First-principles data

Crystal & Space group & Method & Result \\
\hline
RbCuMnTe2 & #119 & r²SCAN+rVV10 & conventional cell volume (10 atoms) 280.3 Å³ \\
LaMgReO6 & #149 & DFT (r2SCAN) & unit-cell volume (Z = 1) 119.8 Å³ \\
LaPdP & #194 & vdW-DF3-opt2 & cell volume (Z = 2) 125.3 Å³; volume per atom 20.89 Å³ \\
Na3ClI2 & #44 & DFT (r2SCAN) & volume of the unit cell (12 atoms) 459.9 Å³ \\